First-principles data

Within r²SCAN, Sc6Mg2O (space group Fm-3m) is found to have a cell length a of 9.097 Å, a density of 2.950 g cm⁻³ and a mean nearest-neighbour (NN) spacing of 2.448 Å.

Ti2Ni3CuAl2 (space group P3m1) was studied in r²SCAN, where its second-order elastic constant C11 equals 292 GPa, its second-order elastic constant C12 equals 108 GPa, its second-order elastic constant C13 equals 94.1 GPa, its second-order elastic constant C33 equals 291 GPa, its second-order elastic constant C44 equals 56.7 GPa and its second-order elastic constant C14 equals 1.8 GPa.

Within r²SCAN+rVV10, Ta(100) on a Po(100) substrate is found to have a work of separation of 3.38 J/m2, a shortest film–substrate distance of 2.94 Å and a contact potential difference Φ(film) − Φ(substrate) of -0.55 eV.

Within r²SCAN, CaMn3Ge2 (space group P63/mmc) is found to have an abs. cross section per particle volume (small sphere in water, 400–700 nm) of 16 μm²/μm³ and an abs. cross section per particle volume (small sphere in water, 700–1350 nm) of 8.2 μm²/μm³.